Calculated properties

Formula, Symmetry, Functional, Remark, Energy of mixing from BaMoO3 and PbMoO3 in the Pm-3m structure [meV/atom]
BaPbMo2O6 (barium lead molybdenum oxide), "Fm-3m, cubic", WC, doubtful: it includes the strain energy of another functional's geometry, -1.157